Computed values

Q: What does DFT-PBE give for BaLuInBr6 (space group P-31c)?
A: The unit-cell volume (Z = 2) is 738.2 Å³ and the volume per atom is 41.01 Å³.